Simulation summary

Compound & Symmetry & Theory & Average longitudinal optical (LO) phonon energy [meV] \\
\hline
CuBS2 & I-42d & r²SCAN & 68 \\
Pt2SnSe6 & C2/m & r2SCAN+rVV10 and r2SCAN & 20 \\
Ag2GeTe3 & Cmc21 & r2SCAN+rVV10 and r2SCAN & 18 \\
GeSiON2 & P21 & r²SCAN & 96 \\
LaPN2 & C2/c & r²SCAN & 51 \\
gamma-lithium metaborate & - & r²SCAN & 118 \\
mercury(I) monofluorophosphate (Hg2PO3F) & Ibam & r²SCAN & 34 \\
Ho2CdS4 spinel & - & r2SCAN+rVV10 and r2SCAN & 36 \\